At the r2SCAN level, LaPt$_3$Ga$_2$ (space group #191) shows an asymmetry parameter η of the La EFG tensor of 0.00, an EFG V$_{zz}$ (Ga) of -7.71 ×10²¹ V/m² and an asymmetry parameter η of the Ga EFG tensor of 0.00.
At the HSE06+D3(BJ) level, BiF$_4$ (space group #1) shows a theoretical smallest direct gap of 2.474 eV.